Calculated properties

| formula | space group | method | result |
|---|---|---|---|
| rhombohedral GeSb2Se4 | No. 166 | r2SCAN+rVV10 | unit cell volume (hexagonal axes, Z = 3) 538.4 Å³ |
| tetragonal Cs5P5Se12 | No. 81 | r2SCAN0 | unit cell volume 1527 Å³; number of atoms in the cell 44 |
| tetragonal sodium iron oxide Na6Fe2O5 | No. 136 | PBE+U | unit cell volume 416.8 Å³; number of atoms in the cell 26 |
| LiBa2BiTe | P63/mmc | r2SCAN+rVV10 | unit cell volume 370.9 Å³; number of formula units Z 2 |
| monoclinic Hg4SnZnS2Se4 | No. 8 | HSE | unit cell volume (Z = 2) 669.1 Å³ |
| fluorite-type Ga2Pt | - | GGA-PBEsol | unit cell volume (12 atoms) 207.7 Å³ |
| tetragonal Mn-Co-Fe-Ni compound MnCoFe3Ni3 | No. 115 | GGA-PBE | unit cell volume 91.84 Å³; number of atoms in the cell 8 |
| ThIrBeSi2 | I4mm | r2SCAN+rVV10 | unit cell volume (10 atoms) 166.9 Å³ |
| triclinic Cs2Fe2O9P2 | No. 2 | r2SCAN+U | unit cell volume (Z = 1) 260.9 Å³ |
| tetragonal In3PAs2 | No. 119 | GFN1-xTB (tight binding) | unit cell volume 330.4 Å³; number of atoms in the cell 12; volume per atom 27.53 Å³ |
| trigonal lithium thallium sulfide LiTlS | No. 156 | r²SCAN | unit cell volume 73.92 Å³; number of formula units Z 1 |
| trigonal Sc2Ge2Te5 | No. 164 | rev-vdW-DF2 | unit cell volume 256.9 Å³; number of formula units Z 1 |